DFT results

According to r²SCAN, NaCuO2 in P4/mmm has a cell volume V of 44.36 Å³ and a number of formula units Z of 1.

According to PET-MAD-S 1.6 (machine-learned potential), Sn2Ge8Se3S3Te4 in Amm2, orthorhombic has a unit cell volume of 1013 Å³ and a number of atoms in the cell of 40.